Calculated properties

Ag6Zn (space group R-3m) was studied in r²SCAN, where its energy above the convex hull equals 39 meV/atom, its cohesive energy per atom equals 2.65 eV per atom, its density of states at the Fermi energy equals 0.27 per eV per atom, its bare Sommerfeld coefficient equals 4.48 mJ/(mol K²) and its ρ equals 10 g/cm^3.

NaZn3(CO3)4 (space group R32) was studied in r²SCAN, where its energy above the convex hull equals 40 meV/atom, its cohesive energy per atom equals 5.03 eV per atom, its density of states at the Fermi energy equals 0.26 per eV per atom, its bare Sommerfeld coefficient equals 12.2 mJ/(mol K²) and its ρ equals 3.75 g/cm^3.

Within PBEsol, ordered In0.75Ga0.25N (space group P-43m) is found to have a mean linear expansion coefficient α at room temperature of 4.060 ×10⁻⁶ K⁻¹, an overall Grueneisen parameter (T = 300 K) of 0.799, a heat capacity at constant pressure (300 K) of 38.58 J/(mol K) and a standard entropy at 298.15 K of 42.68 J/(mol K).

YZrIn6 (space group P4/mmm) was studied in r²SCAN, where its energy above the convex hull equals 19 meV/atom, its cohesive energy per atom equals 3.44 eV per atom, its density of states at the Fermi energy equals 0.35 per eV per atom, its bare Sommerfeld coefficient equals 6.56 mJ/(mol K²) and its ρ equals 7.70 g/cm^3.

Within r²SCAN, Zn3GaB6PO12 (space group R3m) is found to have a constant-volume heat capacity at 50 K of 32 J/(mol K), a constant-volume heat capacity at 100 K of 106 J/(mol K), a constant-volume heat capacity at 200 K of 228 J/(mol K), a constant-volume heat capacity at 298 K of 327 J/(mol K), a constant-volume heat capacity at 600 K of 476 J/(mol K) and a constant-volume heat capacity at 1000 K of 534 J/(mol K).

Hf6Pd7Ga16 (space group Fm-3m) was studied in r²SCAN, where its energy above the convex hull equals 52 meV/atom, its cohesive energy per atom equals 4.43 eV per atom, its density of states at the Fermi energy equals 0.16 per eV per atom, its bare Sommerfeld coefficient equals 11.0 mJ/(mol K²), its ρ equals 10.34 g/cm^3 and its DFT+SOC formation energy equals -0.552 eV per atom.

Within r²SCAN, dibarium germanate (Ba2GeO4) (space group P21/c) is found to have a S_vib(50 K) of 23.8 J/(mol K), a S_vib(100 K) of 68.6 J/(mol K), a S_vib(200 K) of 141.4 J/(mol K), a S_vib(298 K) of 194.6 J/(mol K), a S_vib(600 K) of 303.1 J/(mol K) and a S_vib(1000 K) of 389.2 J/(mol K).

amorphous Ag19Se81 (at.%) was studied in r2SCAN+rVV10 (remark: a learned potential made the glass), where its vibrational entropy (300 K) equals 5.47 k_B per atom and its zero point energy EZP equals 22.0 meV/atom.

Within PBEsol+DMFT, Ta2NbB6 (space group P6/mmm) is found to have a linear specific heat coefficient γ of 7.560 mJ/(mol K²).

Within PBEsol+DMFT, Mg6NiPtPd4 (space group I4/mmm) (uniaxially strained by +1.6% along [001], zero transverse strain) is found to have a linear specific heat coefficient γ of 9.14 mJ/(mol K²).

TiWAl10 (space group P312) was studied in PBEsol+DMFT, where its linear specific heat coefficient γ equals 16.16 mJ/(mol K²).

Within r²SCAN, TaNbZn (space group Cmmm) is found to have an energy above the convex hull of 92 meV/atom, a cohesive energy per atom of 5.32 eV per atom, a density of states at the Fermi energy of 0.53 per eV per atom, a bare Sommerfeld coefficient of 3.78 mJ/(mol K²), a ρ of 11.29 g/cm^3 and a DFT+SOC formation energy of -0.038 eV per atom.